Computed values

When V6Zn (R-3) is calculated with r2SCAN, the average volume per atom is 13.5 Å³/atom.
We ran r2SCAN on BiAsO4 (I41/a) and found that its band gap pressure coefficient is 21.2 meV/GPa, its calculated change in band gap per unit volumetric strain is -3.01 eV, its calculated a_V (lowest direct gap) is -3.31 eV and its inverse volume compressibility is 142 GPa.
We ran HSE06, as a correction to r2SCAN+rVV10 on orthorhombic SnRb2O2S (110) (Cmcm, no. 63) (remark: about 0.6 eV less on a face of like energy) and found that its surface ionization energy (HSE06) is 4.25 eV and its E_vac − E_C (HSE06) is 0.78 eV.
When monoclinic NpFeSrO5 (C2/c, no. 15) is calculated with r2SCAN+U, the site-resolved magnetic moment (Fe) is 3.29 Bohr magnetons and the site-resolved magnetic moment (Np) is 1.10 Bohr magnetons.
When orthorhombic Cu2Ba3F12 (Pnnm, no. 58) is calculated with r2SCAN shifted to the HSE06 gap, the n_∞ is 1.68, the optical permittivity ε_opt is 2.82, the n(589 nm) is 1.73, the Δn(λ → ∞) is 0.027, the birefringence at 589 nm is 0.040 and the Abbe number (ν_d) is 16.
We ran LDA on trigonal Sn2WS2Se4 (P3m1, no. 156) (at a pressure of 3 GPa) and found that its average DOS within approximately ±0.2 eV of the Fermi level is 0.191 states/eV per atom.
When N substituting for O in trigonal Ga3Sr3SbSi2O14 (P321, no. 150) (Wyckoff position 6g (0.09, 0.22, 0.77)) is calculated with HSE06, the ε(0/-) − E_v is 2.70 eV and the E_c − ε(0/-) is 2.81 eV.
We ran r2SCAN+rVV10 on monoclinic NpYTl2Cl8 (P2/m, no. 10) and found that its site-resolved magnetic moment (Np) is 3.66 Bohr magnetons.
We ran r2SCAN on an isolated Al solute atom in orthorhombic Ta5B6 (Cmmm, no. 65) (remark: it replaces Ta; with a chemical potential of -1.31 eV for the replaced atom) and found that its enthalpy of solution from the pure element is 0.79 eV.
We ran r2SCAN on monoclinic Ti2PuLi3Se6 (C2/m, no. 12) and found that its site-resolved magnetic moment (Pu) is 4.80 Bohr magnetons and its site-resolved magnetic moment (Ti) is 0.87 Bohr magnetons.
When hexagonal Pt3Mg2Y3 (P63/mcm, no. 193) is calculated with r2SCAN, the real part of the dielectric function at 633 nm is -7.0 and the imaginary dielectric function ε_2(633 nm) is 16.
When WTeSe (P-6m2) (carriers: holes) is calculated with a thermal average over PBEsol's bands (fitted to HSE06's, with spin-orbit coupling), the hole conductivity effective mass (HSE06 bands) is 0.601 mₑ.
When Sr3HfSnO7 (I4mm) is calculated with MACE-MPA-0 (machine-learned potential), the average volume per atom is 14.8 Å³/atom.
We ran r2SCAN on a sheet of PdTa2Te6 (C2/m) (2 layers) and found that its average DOS within approximately ±0.2 eV of the Fermi level is 0.234 states/eV per atom.
We ran r2SCAN on hexagonal Cu2Y2Te (P-6m2, no. 187) and found that its superconducting pairing gap is 0.039 meV, its London penetration depth λ_L is 71 nm, its coherence length ξ is 1500 nm, its γ (with electron-phonon mass enhancement) is 10 mJ/(K² mol of formula units), its electronic density of states N(E_F) for both spin directions is 0.62 per eV per atom and its plasma frequency ω_p is 3.3 eV.
When Ru(0001) deposited on W2C(111) (ζ-Fe2N structure) is calculated with r2SCAN+rVV10 (remark: this method failed its lab check), the W_sep is 4.38 J/m2, the work of adhesion (capped at twice the metal surface energy) is 4.38 J/m2 and the angle of contact is 69 deg.